First-principles data

With DFT-PBE, we obtain for AlSbP2I2 (P2/m) a unit cell volume of 168.6 Å³ and a number of atoms in the cell of 6.